Computed values

r²SCAN run on Cu2Sb-type manganese aluminum germanide(100) surface, MnAlGe-terminated, with MnAlGe beneath finished: moment within spheres of topmost atoms (Mn) = 3.46 μB
r2SCAN+U run on Sr2FeNbO6 (Fm-3m), (110) surface, ending in half a plane of O over Sr2FeNbO2 finished: moment within spheres of topmost atoms (Fe) = 3.69 μB
r2SCAN+U run on Y2Co(SO4)2(TeO3)2(001) surface (P-1), terminated by half a plane of Co, with O beneath finished: moment within spheres of topmost atoms (Co) = 2.40 μB
r²SCAN run on ErNi4Au (F-43m), (100) surface, ending in half a plane of Au over 2 Ni (remark: 4f moments left out) finished: moment within spheres of topmost atoms (Ni) = 0.53 μB
r²SCAN run on Mn3NiIr4(112) surface (Pmmm), Mn3NiIr4-terminated, with Mn3NiIr4 beneath finished: moment within spheres of topmost atoms (Mn) = 3.84 μB, moment within spheres of topmost atoms (Ni) = 0.63 μB
r²SCAN run on BaNpO2(PO4)·H2O (P21/c), (011) surface, ending in H (out of OH) over O (out of OH), NpO2 (out of NpO2H), O, H (out of NpO2H), H, H (out of OH), O (out of OH) and P finished: moment within spheres of topmost atoms (Np) = 1.52 μB
r2SCAN+U run on Ni4Nb2O9 (Pbcn), (001) surface, ending in half a plane of Ni over O, O, O, Nb, Ni, 3 O, Ni, Nb, O, O, O and 2 Ni finished: moment within spheres of topmost atoms (Ni) = 1.55 μB
r2SCAN+U run on Sr2MnMoO6(100) surface (I4/m), terminated by half a plane of O, with half a plane of O and Sr2MnMoO2 beneath finished: moment within spheres of topmost atoms (Mn) = 3.87 μB, moment within spheres of topmost atoms (Mo) = 0.02 μB